Formula  Space group  Functional  Result
orthorhombic Sc₂NiPdGa₄  Amm2  r2SCAN  resistivity × MFP, worst axis 21.3 ×10⁻¹⁶ Ω m²
hexagonal BaRh₃Ge₂  P6/mmm  r2SCAN  frequency of the strongest Raman-active phonon 196 cm⁻¹
orthorhombic TmPtAl  Pnma  r2SCAN  spectral reflectance R(λ) at 450 nm 50 %; spectral reflectance R(λ) at 550 nm 50 %; spectral reflectance R(λ) at 633 nm 56 %; spectral reflectance R(λ) at 650 nm 56 %
tetragonal ScRu₂IrC  P4/mmm  r2SCAN  interband imaginary permittivity ε″ at 3 eV 27; interband imaginary permittivity ε″ at 5 eV 11